| Formula | Space group | System | Method | Remark | Result |
|---|---|---|---|---|---|
| monoclinic Sc₈Cu₂Ag | C2/m, no. 12 | - | r²SCAN | - | net magnetic moment μ 0.00 μB/atom |
| rhombohedral Ba₆SrZr(BO₃)₆ | R-3, no. 148 | Tb-for-Sr substitution | r2SCAN with HSE06 band edges | further charges may be stable | ZPL for capture of a valence-band hole (initial charge state 0) 4.50 eV; relaxation energy for hole capture in charge state 0 1.15 eV; avg. phonon energy (h⁺ capture at q = 0) 82 meV; Huang–Rhys factor S (lower bound, hole capture, q = 0) 14.0; crossing-point barrier for nonradiative multiphonon hole capture by the center in charge state 0 2.45 eV; PL peak position for radiative hole capture by the 0 charge state 3.35 eV |
| orthorhombic Hf₆AlP₂ | Pnnm, no. 58 | - | r2SCAN+rVV10 | - | atomic volume 19.1 Å3/atom |
| RuAsSe | P21/c | - | r²SCAN | - | minimum Ru–Se interatomic distance 2.43 Å; minimum Ru–As interatomic distance 2.49 Å |
| Y4Ni11In20 | C2/m | - | r²SCAN | - | intraband plasma frequency 3.36 eV; r.m.s. Fermi speed 4.68 ×10⁵ m/s; resistivity–mean free path product (ρλ) 21.4 ×10⁻¹⁶ Ω m²; lowest plasma frequency ω_p 1.86 eV; largest principal value of ω_p 5.10 eV; electrical resistivity times electron mean free path (ρ·λ) for transport along the best axis 9.56 ×10⁻¹⁶ Ω m² |
| Cr2CoIr | Pmm2 | - | r²SCAN | - | net magnetic moment μ 0.00 μB/atom |
| Zn4Se3S | P-43m | - | r²SCAN | - | atomic volume 21.9 Å3/atom |
| rhombohedral AlCl₃ | R-3, no. 148 | at a pressure of 3 GPa | CHGNet 0.3.0+D3(BJ) (machine-learned potential) | - | lowest optical phonon frequency at Γ (imaginary shown as negative) 120.4 cm-1 |
| rhombohedral KAg₂AlF₆ | R-3, no. 148 | - | r2SCAN with spin–orbit coupling | - | E_g (r2SCAN+SOC) 2.87 eV |
| CsCa(NO2)3 | R3 | - | r²SCAN | - | elastic modulus c15 0.3 GPa |
| monoclinic Li₃Fe₂Cl₈ | C2/m, no. 12 | - | r2SCAN+U | - | density of states at the Fermi energy 0.51 per eV per atom |
| orthorhombic BiCuSnS₄ | Imma, no. 74 | - | r2SCAN with spin–orbit coupling | The undoped crystal's own electrons and holes change the coefficient by 10 μV/K or more up to 10²⁰ per cm³ at 300 K, up to 10²⁰ at 600 K and up to 10²¹ at 900 K, and the second set's often at heavier doping and lower temperature too. Those values, of which some even have their sign reversed, hang on the overlap, and on giving electrons and holes the same relaxation time. r2SCAN can close a real gap. HSE06 gives these bands a gap of 0.29 eV | intrinsic conductivity per unit relaxation time (σ/τ) at room temperature 2.8 ×10¹⁸ per Ω m s; intrinsic conductivity per unit relaxation time (σ/τ) at T = 600 K 6.4 ×10¹⁸ per Ω m s; intrinsic conductivity per unit relaxation time (σ/τ) at T = 900 K 11 ×10¹⁸ per Ω m s |
| monoclinic Co₆BeSi₁₂ | Cm, no. 8 | - | r2SCAN+DMFT at 600 K with a fixed double counting | - | magnetic-ion share of the DMFT DOS at the gap edge where that share is smaller (0 if gapless or if a wide band sets the gap) 0.00 % |
| SnSbBS4 | P21 | - | r2SCAN+rVV10 and r2SCAN | signs depend on the cell's orientation | e34 -0.02 C/m2; e36 0.00 C/m2 |
| monoclinic Cu₂CdGeTe₂S₂ | C2, no. 5 | F-for-Te substitution, defect formation energy minimized over growth conditions | r2SCAN with HSE06 band edges | further charges may be stable | defect formation energy E^f for a mid-gap Fermi level 1.21 eV |
| BaMgIn3 | I-4m2 | at 1 GPa | r²SCAN | - | average DOS within approximately ±0.2 eV of the Fermi level 0.303 states/eV per atom |